{"formula": "Zn2P2Se6 (zinc phosphorus triselenide)", "sg": "R-3", "xc": "HSEsol", "total spin moment per formula unit [μB]": 0.00}
{"formula": "Li3Cr3VO8", "sg": "C2/m", "xc": "PBE+U", "magnetic moment per formula unit [μB]": 2.00}
{"formula": "Fe4Co5Al3", "sg": "Imm2", "xc": "GGA-PBEsol", "remark": "another spin order may be lower", "net magnetic moment [μB per formula unit]": 14.00}
{"formula": "TaRu3Co2", "sg": "P-6m2", "xc": "r²SCAN+rVV10", "remark": "another spin order may be lower", "total magnetic moment [μB per formula unit]": 4.01}
{"formula": "IrCuCsCl6", "sg": "P312", "xc": "GGA-PBEsol", "remark": "another spin order may be lower", "total magnetic moment [μB per formula unit]": 1.00}
{"formula": "BaSiF6 (barium fluorosilicate)", "sg": "R-3m", "xc": "GGA-PBE", "magnetic moment per formula unit [μB]": 0.00}
{"formula": "Ni2GdS", "sg": "Pnma", "xc": "r²SCAN", "magnetic moment [μB/formula unit]": 7.58}
{"formula": "NaSi2As3", "sg": "P42/nmc", "xc": "r²SCAN", "net moment per formula unit [μB]": 0.00}